Simulation summary

alpha-lead orthovanadate (Pb3V2O8) by DFT-r2SCAN => C$_{V}$ at 50 K 86 J/(mol K), C$_{V}$ at 100 K 151 J/(mol K), C$_{V}$ at 200 K 220 J/(mol K), C$_{V}$ at 298 K 256 J/(mol K), C$_{V}$ at 600 K 302 J/(mol K), C$_{V}$ at 1000 K 315 J/(mol K)
BaNiSn$_{3}$ [#107] by DFT-r2SCAN => C$_{V}$ at 50 K 59.5 J/(mol K), C$_{V}$ at 100 K 99.0 J/(mol K), C$_{V}$ at 200 K 117.5 J/(mol K), C$_{V}$ at 298 K 121.5 J/(mol K), C$_{V}$ at 600 K 124.0 J/(mol K), C$_{V}$ at 1000 K 124.5 J/(mol K)
Cd2ZnSe3 [Imm2] by r²SCAN+rVV10 => C$_{V}$ at 50 K 60.6 J/(mol K), C$_{V}$ at 100 K 107.4 J/(mol K), C$_{V}$ at 200 K 136.2 J/(mol K), C$_{V}$ at 298 K 143.4 J/(mol K), C$_{V}$ at 600 K 148.2 J/(mol K), C$_{V}$ at 1000 K 148.8 J/(mol K)
CaTi2O5 [Pbam] by DFT-r2SCAN => C$_{V}$ at 50 K 15.2 J/(mol K), C$_{V}$ at 100 K 53.6 J/(mol K), C$_{V}$ at 200 K 116.0 J/(mol K), C$_{V}$ at 298 K 149.6 J/(mol K), C$_{V}$ at 600 K 184.0 J/(mol K), C$_{V}$ at 1000 K 193.6 J/(mol K)
SrFeTeO6 [C2] by r²SCAN+U => C$_{V}$ at 50 K 28.8 J/(mol K), C$_{V}$ at 100 K 70.2 J/(mol K), C$_{V}$ at 200 K 132.3 J/(mol K), C$_{V}$ at 298 K 168.3 J/(mol K), C$_{V}$ at 600 K 207.0 J/(mol K), C$_{V}$ at 1000 K 217.8 J/(mol K)
Cs$_{3}$In$_{2}$Br$_{9}$ [#194] by r²SCAN+rVV10 => C$_{V}$ at 50 K 217 J/(mol K), C$_{V}$ at 100 K 297 J/(mol K), C$_{V}$ at 200 K 333 J/(mol K), C$_{V}$ at 298 K 342 J/(mol K), C$_{V}$ at 600 K 347 J/(mol K), C$_{V}$ at 1000 K 349 J/(mol K)
MgInVO$_{4}$ [#91] by r²SCAN+U => C$_{V}$ at 50 K 13.3 J/(mol K), C$_{V}$ at 100 K 44.1 J/(mol K), C$_{V}$ at 200 K 100.8 J/(mol K), C$_{V}$ at 298 K 131.6 J/(mol K), C$_{V}$ at 600 K 161.7 J/(mol K), C$_{V}$ at 1000 K 169.4 J/(mol K)
TaW [#74] by DFT-r2SCAN => C$_{V}$ at 50 K 13.8 J/(mol K), C$_{V}$ at 100 K 33.8 J/(mol K), C$_{V}$ at 200 K 45.0 J/(mol K), C$_{V}$ at 298 K 47.6 J/(mol K), C$_{V}$ at 600 K 49.4 J/(mol K), C$_{V}$ at 1000 K 49.6 J/(mol K)
Rb$_{2}$PbTh$_{2}$Te$_{6}$ [#12] by r²SCAN+rVV10 => C$_{V}$ at 50 K 174 J/(mol K), C$_{V}$ at 100 K 240 J/(mol K), C$_{V}$ at 200 K 265 J/(mol K), C$_{V}$ at 298 K 271 J/(mol K), C$_{V}$ at 600 K 273 J/(mol K), C$_{V}$ at 1000 K 274 J/(mol K)
kesterite Cu$_{2}$BeSnSe$_{4}$ by DFT-r2SCAN => C$_{V}$ at 50 K 65.6 J/(mol K), C$_{V}$ at 100 K 124.8 J/(mol K), C$_{V}$ at 200 K 169.6 J/(mol K), C$_{V}$ at 298 K 184.0 J/(mol K), C$_{V}$ at 600 K 195.2 J/(mol K), C$_{V}$ at 1000 K 197.6 J/(mol K)
YMnGeO$_{5}$ [#2] by r²SCAN+U => C$_{V}$ at 50 K 20.0 J/(mol K), C$_{V}$ at 100 K 60.0 J/(mol K), C$_{V}$ at 200 K 117.6 J/(mol K), C$_{V}$ at 298 K 148.8 J/(mol K), C$_{V}$ at 600 K 183.2 J/(mol K), C$_{V}$ at 1000 K 193.6 J/(mol K)
TiRuIrGa [F-43m] by DFT-r2SCAN => C$_{V}$ at 50 K 18.0 J/(mol K), C$_{V}$ at 100 K 54.4 J/(mol K), C$_{V}$ at 200 K 84.0 J/(mol K), C$_{V}$ at 298 K 92.0 J/(mol K), C$_{V}$ at 600 K 97.6 J/(mol K), C$_{V}$ at 1000 K 99.2 J/(mol K)
moganite (silica) (SiO2) by DFT-r2SCAN => C$_{V}$ at 50 K 5.7 J/(mol K), C$_{V}$ at 100 K 15.6 J/(mol K), C$_{V}$ at 200 K 32.4 J/(mol K), C$_{V}$ at 298 K 43.8 J/(mol K), C$_{V}$ at 600 K 62.1 J/(mol K), C$_{V}$ at 1000 K 69.6 J/(mol K) [experimental value: SiO2 (α-tridymite): heat capacity 44.6 J/(mol K)]
In4SnSe8 [R3m] by r²SCAN+rVV10 => C$_{V}$ at 50 K 130 J/(mol K), C$_{V}$ at 100 K 239 J/(mol K), C$_{V}$ at 200 K 298 J/(mol K), C$_{V}$ at 298 K 312 J/(mol K), C$_{V}$ at 600 K 321 J/(mol K), C$_{V}$ at 1000 K 324 J/(mol K)
RbTcF8 [P4/nmm] by DFT-r2SCAN => C$_{V}$ at 50 K 72 J/(mol K), C$_{V}$ at 100 K 102 J/(mol K), C$_{V}$ at 200 K 162 J/(mol K), C$_{V}$ at 298 K 198 J/(mol K), C$_{V}$ at 600 K 234 J/(mol K), C$_{V}$ at 1000 K 244 J/(mol K)
BaRhIn$_{2}$ [#63] by DFT-r2SCAN => C$_{V}$ at 50 K 54.4 J/(mol K), C$_{V}$ at 100 K 83.6 J/(mol K), C$_{V}$ at 200 K 95.2 J/(mol K), C$_{V}$ at 298 K 97.6 J/(mol K), C$_{V}$ at 600 K 99.2 J/(mol K), C$_{V}$ at 1000 K 99.6 J/(mol K)
cubic SrMn$_{7}$O$_{12}$ by r²SCAN+U => C$_{V}$ at 50 K 42 J/(mol K), C$_{V}$ at 100 K 140 J/(mol K), C$_{V}$ at 200 K 310 J/(mol K), C$_{V}$ at 298 K 392 J/(mol K), C$_{V}$ at 600 K 468 J/(mol K), C$_{V}$ at 1000 K 488 J/(mol K)
MnPd2O6 [P-31m] by r²SCAN+rVV10 => C$_{V}$ at 50 K 15.3 J/(mol K), C$_{V}$ at 100 K 43.2 J/(mol K), C$_{V}$ at 200 K 110.7 J/(mol K), C$_{V}$ at 298 K 156.6 J/(mol K), C$_{V}$ at 600 K 203.4 J/(mol K), C$_{V}$ at 1000 K 216.9 J/(mol K)
SmMoO$_{4}$Cl [#12] by DFT-r2SCAN => C$_{V}$ at 50 K 35.7 J/(mol K), C$_{V}$ at 100 K 78.4 J/(mol K), C$_{V}$ at 200 K 119.0 J/(mol K), C$_{V}$ at 298 K 137.9 J/(mol K), C$_{V}$ at 600 K 161.0 J/(mol K), C$_{V}$ at 1000 K 169.4 J/(mol K)
LuCuS$_{2}$ [#156] by DFT-r2SCAN => C$_{V}$ at 50 K 29.6 J/(mol K), C$_{V}$ at 100 K 58.8 J/(mol K), C$_{V}$ at 200 K 84.4 J/(mol K), C$_{V}$ at 298 K 92.0 J/(mol K), C$_{V}$ at 600 K 97.6 J/(mol K), C$_{V}$ at 1000 K 99.2 J/(mol K)
Y$_{5}$Ge$_{4}$ [#64] by DFT-r2SCAN => C$_{V}$ at 50 K 77.4 J/(mol K), C$_{V}$ at 100 K 162.9 J/(mol K), C$_{V}$ at 200 K 206.1 J/(mol K), C$_{V}$ at 298 K 216.0 J/(mol K), C$_{V}$ at 600 K 222.3 J/(mol K), C$_{V}$ at 1000 K 224.1 J/(mol K)
SrCaAg2P2 [P-3m1] by DFT-r2SCAN => C$_{V}$ at 50 K 55.2 J/(mol K), C$_{V}$ at 100 K 102.6 J/(mol K), C$_{V}$ at 200 K 133.2 J/(mol K), C$_{V}$ at 298 K 141.6 J/(mol K), C$_{V}$ at 600 K 147.6 J/(mol K), C$_{V}$ at 1000 K 148.8 J/(mol K)
4H hexagonal silver (Ag) by DFT-r2SCAN => C$_{V}$ at 50 K 12.5 J/(mol K), C$_{V}$ at 100 K 20.4 J/(mol K), C$_{V}$ at 200 K 23.7 J/(mol K), C$_{V}$ at 298 K 24.4 J/(mol K), C$_{V}$ at 600 K 24.8 J/(mol K), C$_{V}$ at 1000 K 24.9 J/(mol K) [experimental value: Ag (fcc, Fm-3m): heat capacity 25.3 J/(mol K) (293 K)]
Y$_{3}$Au$_{3}$Bi$_{4}$ [#220] by r²SCAN+rVV10 => C$_{V}$ at 50 K 140 J/(mol K), C$_{V}$ at 100 K 211 J/(mol K), C$_{V}$ at 200 K 239 J/(mol K), C$_{V}$ at 298 K 244 J/(mol K), C$_{V}$ at 600 K 248 J/(mol K), C$_{V}$ at 1000 K 249 J/(mol K)